compound; space group; case; theory; remark; result
amorphous Si0.9Ho0.1O1.95 on Si; -; -; r²SCAN; "a learned potential made the glass; this method failed its lab check"; "volumetric mass density of the gate dielectric 2.855 g/cm³; high-frequency dielectric constant of the insulator 2.302"
MgSc2MoO6; P1; -; r2SCAN+U; -; "hole effective mass at 11° from [011] 14 m0; hole effective mass at 20° from [110] 19 m0; hole effective mass at 23° from [101] 20 m0"
LaScCu2Sn2; P-3m1; -; r²SCAN; -; theoretical E_g^SOC 0.00 eV
ZrO2(110) [Fm-3m]/GaAs(110) [F-43m] heterojunction; -; -; r2SCAN+rVV10 with HSE06 band edges; -; "band offset VBM(ZrO2) − VBM(GaAs) -2.68 eV; band offset CBM(ZrO2) − CBM(GaAs) 1.01 eV"
Mg4B2O3; P-3m1, #164; -; r²SCAN; -; "absolute reflectance anisotropy between polarizations at 633 nm 12 points; mean imaginary relative permittivity ε″ due to interband transitions in the 800–2500 nm range 0.1; ⟨σ_abs⟩/V over the 700–1350 nm band for a small sphere in H₂O 8.1 μm² per μm³; ⟨σ_abs⟩/V over the 400–700 nm band for a small sphere in H₂O 18.6 μm² per μm³"
Cd3S2Te; Imm2, #44; -; GW (G₀W₀@r2SCAN); -; theoretical electronic band gap 1.55 eV
Ti2VC3; P4/mmm, #123; -; PBEsol+DMFT; -; "largest long-lived d-shell local moment in the paramagnetic state 0.152 μ_B; max. d-shell μ_inst 1.722 μ_B; mass enhancement factor 1.125"
Fe2AsTe3; Pm, #6; -; r²SCAN; metallic, and in good metals electrons carry most of the heat; "B/G ratio 1.17; v_l 4.73 km s⁻¹; shear wave velocity 2.99 km s⁻¹; mean acoustic wave velocity 3.29 km s⁻¹; T_D 359 K; amorphous limit of the lattice thermal conductivity 0.80 W m-1 K-1"
CsZn2(BO3)Cl2; R32; -; r²SCAN; -; "stiffness coefficient c11 90.3 GPa; stiffness coefficient c12 38.2 GPa; stiffness coefficient c13 22.6 GPa; stiffness coefficient c33 32.8 GPa; stiffness coefficient c44 7.0 GPa; stiffness coefficient c14 4.2 GPa"
CaGaPb; P6_3/mmc, #194; -; AM05; -; theoretical electronic band gap 0.00 eV
Y4PtPTe2; P2/m; -; r2SCAN+rVV10; -; "centre of gravity of the occupied Te 5s states with respect to the Fermi energy -12.13 eV; Te 5p orbital occupancy per atom 4.6; centre of gravity of the occupied Te 5p states with respect to the Fermi energy -3.71 eV"
Sc2H2BrCl3; P3m1, #156; -; r2SCAN+rVV10; -; "energy above hull (E_hull) 3 meV per atom; cohesive energy E_c 4.12 eV per atom; mass density 3.33 g/cm³"
Pd2BiTe; P-6m2, #187; ε_[1-100] = +1.2%, uniaxial; GGA-PBEsol; -; "N(E) within ~0.2 eV of E_F 0.515 states/eV per atom; Fermi velocity averaged over the Fermi surface 5.879 10⁵ m/s; ΔE vs. the undeformed cell 0.578 meV per atom; axial stress under uniaxial loading (tensile positive) 0.691 GPa"
costibite cobalt sulfoantimonide; Pmn2_1, #31; holes in the valence band; r2SCAN + SOC; The undoped crystal's own electrons and holes change the coefficient by 10 μV/K or more up to 10²⁰ per cm³ at 300 K, up to 10²⁰ at 600 K and up to 10²⁰ at 900 K, and the second set's often at heavier doping and lower temperature too. Those values, of which some even have their sign reversed, hang on the overlap, and on giving electrons and holes the same relaxation time. r2SCAN can close a real gap. HSE06 gives these bands a gap of 0.58 eV; "thermopower at 600 K for a doping level of 1e+18 cm⁻³ 9 μV K⁻¹; thermopower at 600 K for a doping level of 1e+19 cm⁻³ 15 μV K⁻¹; thermopower at 600 K for a doping level of 1e+20 cm⁻³ 64 μV K⁻¹; thermopower at 600 K for a doping level of 1e+21 cm⁻³ 56 μV K⁻¹"
Cd3BeTe4; I-42m, #121; -; HSE06 + SOC; -; intrinsic carrier conc. (T = 900 K) 2.4e+14 per cm³
LaCd(111) [Pm-3m]/Mg(0001) [P6_3/mmc] interface; -; -; r2SCAN+rVV10; -; "interface separation energy 1.46 J m-2; shortest distance across the interface 2.92 angstrom; CPD -0.221 eV"